Calculated properties

When Hf3Zr2Ni2 [C2/m] is calculated with r2SCAN meta-GGA, the ε″ (interband, 3 eV) is 13 and the ε″ (interband, 5 eV) is 8.9. When W5Si3-type Cr5Si3 is calculated with r2SCAN meta-GGA, the ε″ (interband, 3 eV) is 17 and the ε″ (interband, 5 eV) is 9.3. We ran r2SCAN meta-GGA on Zr4GeP2 [Cmcm] and found that its ε″ (interband, 0.5 eV) is 59, its ε″ (interband, 0.75 eV) is 52, its ε″ (interband, 1 eV) is 43, its ε″ (interband, 1.25 eV) is 31, its ε″ (interband, 1.5 eV) is 21 and its ε″ (interband, 2 eV) is 15. We ran r2SCAN meta-GGA on In4Rh2SrBa [Amm2] and found that its ε″ (interband, 0.5 eV) is 49, its ε″ (interband, 0.75 eV) is 35, its ε″ (interband, 1 eV) is 29, its ε″ (interband, 1.25 eV) is 25, its ε″ (interband, 1.5 eV) is 20 and its ε″ (interband, 2 eV) is 13. When Mg8Zn [I4/mmm] is calculated with r2SCAN meta-GGA, the ε″ (interband, 3 eV) is 2.2 and the ε″ (interband, 5 eV) is 0.45. We ran r2SCAN meta-GGA on Al4CoLa [Cmcm] and found that its ε″ (interband, 3 eV) is 17 and its ε″ (interband, 5 eV) is 8.7. When Sr4InS5 [I4] is calculated with r2SCAN+rVV10, the ε″ (interband, 0.5 eV) is 0.00, the ε″ (interband, 0.75 eV) is 0.00, the ε″ (interband, 1 eV) is 0.00, the ε″ (interband, 1.25 eV) is 0.00, the ε″ (interband, 1.5 eV) is 0.00 and the ε″ (interband, 2 eV) is 0.54. We ran r2SCAN meta-GGA on Ag2SrBa2 [P4/mbm] and found that its ε″ (interband, 0.5 eV) is 57, its ε″ (interband, 0.75 eV) is 45, its ε″ (interband, 1 eV) is 36, its ε″ (interband, 1.25 eV) is 22, its ε″ (interband, 1.5 eV) is 15 and its ε″ (interband, 2 eV) is 7.2. We ran r2SCAN meta-GGA on La3Mg7Ge4 [C2/m] and found that its ε″ (interband, 3 eV) is 16 and its ε″ (interband, 5 eV) is 6.8. When Ga4CuNiSc2 [Amm2] is calculated with r2SCAN meta-GGA, the ε″ (interband, 0.5 eV) is 30, the ε″ (interband, 0.75 eV) is 25, the ε″ (interband, 1 eV) is 31, the ε″ (interband, 1.25 eV) is 33, the ε″ (interband, 1.5 eV) is 31 and the ε″ (interband, 2 eV) is 23. When GaZr4Ge7 [I-4m2] is calculated with r2SCAN meta-GGA, the ε″ (interband, 0.5 eV) is 38, the ε″ (interband, 0.75 eV) is 34, the ε″ (interband, 1 eV) is 36, the ε″ (interband, 1.25 eV) is 34, the ε″ (interband, 1.5 eV) is 33 and the ε″ (interband, 2 eV) is 26. We ran r2SCAN meta-GGA on InSr [Pmma] and found that its ε″ (interband, 3 eV) is 6.6 and its ε″ (interband, 5 eV) is 3.5.